Task: estimate the r2SCAN+U, quasi-harmonic to first order, at constant pressure, with the electrons' part, if any result for the calcium copper tin oxide CaCu3Sn4O12 (Im-3, No. 204).
Answer: isobaric heat capacity Cp at room temperature from r2SCAN with a Hubbard U correction 390 J/(mol K)

Task: estimate the r²SCAN result for the zirconium vanadium arsenide ZrVAs (Pnma, No. 62).
Answer: energy above hull (E_hull) 6 meV/atom, crystal binding energy relative to isolated atoms 5.38 eV per atom, total density of states (TDOS) at EF 0.26 per eV per atom, Sommerfeld parameter γ from the bare DOS at EF 1.80 mJ/(mol K²) and ρ 7.20 g/cc